Simulation summary

compound  space group  functional  cell volume V (Z = 4) [Å³]  volume per atom [Å³]
EuBa2Ge2  #96  PBE+U  664.0  33.20